Computed values

Compound  Theory  Remark  DC dielectric constant
a-Hf0.64Si0.22Zr0.14O2  r²SCAN  a learned potential made the glass  16.702